## Ti4CrN5(001) slab in I4/mmm, #139, 10.4-Å-thick slab
r2SCAN results
remark: not the ground state
net magnetization: 0.2 μB/atom

## Y2Sc3Rh2 in C2/m, #12
r2SCAN results
net magnetization: 0.1 μB/atom

## CeIrSiH in P4/nmm, #129
r2SCAN results
net magnetization: 0.0 μB/atom

## Ag8Cu8Zn8Sn7OsSe32 in I-4, #82
r²SCAN+rVV10 results
net magnetization: 0.0 μB/atom

## K4RuO4 in I4/m, #87
r2SCAN results
net magnetization: 0.0 μB/atom

## LaZrMn4 in Pmma, 2 + 2 superlattice
PBEsol results
net magnetization: 0.7 μB/atom

## 1T-TiTe2 in P-3m1
vdW-DF-cx results
net magnetization: 0.0 μB/atom

## FeIr2 in Cmcm, #63
r2SCAN results
net magnetization: 0.0 μB/atom

## MgCrSF5 in P1, #1
r²SCAN+U results
net magnetization: 0.0 μB/atom

## ThFeAl4 in Pmma, #51
r2SCAN results
net magnetization: 0.0 μB/atom

## Y3Mn2Ga9 in Immm
r2SCAN results
net magnetization: 0.0 μB/atom

## BaAl3Br12 in R3c, #161
r²SCAN+rVV10 results
net magnetization: 0.1 μB/atom

## Ag3PuBr2F6 in C2/m, #12
r²SCAN+U results
net magnetization: 0.2 μB/atom

## FeAsP in Pmn21, #31
r2SCAN results
net magnetization: 0.0 μB/atom

## BaAg9 in P-31m, #162
r2SCAN results
net magnetization: 0.0 μB/atom

## KAg2MnCl6 in P1
r²SCAN+U+rVV10 results
net magnetization: 0.4 μB/atom

## C16H24N2NiO10S2 in P-1
r²SCAN+rVV10 results
net magnetization: 0.0 μB/atom

## Fe3N2(001) slab in Pnma, #62, 22.0-Å-thick slab
HISS results
net magnetization: 1.9 μB/atom

## Sr2Zr7O16 in P-1, #2
r2SCAN results
net magnetization: 0.0 μB/atom

## SrCaAl4 in Imm2, #44
r2SCAN results
net magnetization: 0.0 μB/atom

## HfTi2CrC4 in C2/m, #12
HSE06 results
net magnetization: 0.3 μB/atom

## Mn2AuTe6 in Pnnm
r2SCAN results
remark: the magnetic order is undecided
net magnetization: 1.0 μB/atom

## Na2CdSiSe4 in P-421m, #113
r2SCAN results
net magnetization: 0.0 μB/atom

## Ti3Cu4 in I4/mmm, +2% biaxial strain in the (001) plane
PBEsol+SOC results
net magnetization: 0.0 μB/atom